At the r²SCAN level, TbCo2B2 (terbium cobalt boride) (space group I4/mmm) shows an ε_1 at 633 nm of 2.6 and an ε″(633 nm) of 16. At the r²SCAN+rVV10 level, lanthanum hafnium aluminum oxide glass (Hf/(La+Hf+Al) = 0.34, Al/(La+Hf+Al) = 0.29) (remark: a learned potential made the glass) shows a density of 6.53 g/cm^3. According to r²SCAN+rVV10, C9H8Cl3NO2 (space group P-1) has an elastic modulus c11 of 21.9 GPa, an elastic modulus c12 of 10.6 GPa, an elastic modulus c13 of 11.2 GPa, an elastic modulus c22 of 17.3 GPa, an elastic modulus c23 of 5.8 GPa and an elastic modulus c33 of 25.0 GPa. At the DFT-LDA level, orthorhombic Cu2GeSe3 (space group Imm2) shows a DOS within ~0.2 eV of E_F of 0.143 states/eV per atom.